Simulation summary

r2SCAN predicts that CdZr$_{3}$N$_{2}$ in P6$_{3}$/mmc has a total magnetic moment of 0.00 μB per formula unit. SCAN+rVV10 gives SrMnWO6 in P312 a magnetic moment of 3.00 μB per formula unit. r2SCAN+U+rVV10 gives LiTlFe$_{2}$I$_{8}$ in C2/m a total spin moment of 0.00 μB per formula unit. r2SCAN gives AgHg(SO$_{4}$)$_{2}$ in C2/m a magnetic moment of 0.00 μB/formula unit. HSE06 predicts that KScTe$_{2}$ in R-3m has a net magnetic moment per f.u. of 0.00 Bohr magnetons. r2SCAN gives ThZr2Fe9 in R-3m a net magnetic moment per f.u. of 18.16 Bohr magnetons. LDA predicts that vanadium dioxide(R) has a total spin moment of 0.96 μB per formula unit. r2SCAN predicts that lithium tantalate (LiTaO$_{3}$) in Im-3 has a net magnetic moment of 0.00 μB per formula unit. HISS predicts that CrCl2 in P21 has a net magnetic moment of 0.00 μB/formula unit. r2SCAN+rVV10 gives NaPF6 in P6322 a total spin moment of 0.00 μB/formula unit. r2SCAN gives Ba$_{2}$RuTaO$_{6}$ in Fm-3m a net moment per formula unit of 1.0 μB. r2SCAN+rVV10 gives CsTiOF3 in P31m a total magnetic moment per formula unit of 0.00 μB. r2SCAN+U predicts that GaAlCrF$_{6}$ in C2 has a total moment μ$_{tot}$ of 4.00 μB per formula unit. r2SCAN+U+rVV10 predicts that Cr(OH)F$_{2}$·H$_{2}$O in P2$_{1}$ has a net magnetic moment of 0.00 μB per formula unit. r2SCAN gives Na3Ni2SbO6 in C2/m a total moment μ$_{tot}$ of 0.00 μB per formula unit. r2SCAN+rVV10 predicts that V5Te4 in C2/m has a magnetic moment of 0.00 μB/formula unit.